r²SCAN+rVV10 with HSE06 band edges predicts that a tellurium vacancy (VTe) in Te4O9 (R-3, rhombohedral) (18f (0.02, 0.28, 0.58), at equilibrium with the competing phases the host would decompose into) (remark: further charges may be stable) has an E_form at the VBM (q = -2) of 8.94 eV, an E_form at the VBM (q = -3) of 11.31 eV and an E_form at the VBM (q = -4) of 13.33 eV.